{"formula": "orthorhombic Al4MgS7", "sg": "Pmn21", "xc": "r2SCAN", "elastic modulus c44 [GPa]": 10.5, "elastic modulus c55 [GPa]": 19.0, "elastic modulus c66 [GPa]": 19.3}
{"formula": "MoSi", "sg": "Cmcm", "xc": "r2SCAN", "elastic modulus c11 [GPa]": 323, "elastic modulus c12 [GPa]": 143, "elastic modulus c13 [GPa]": 150, "elastic modulus c22 [GPa]": 548, "elastic modulus c23 [GPa]": 110, "elastic modulus c33 [GPa]": 377}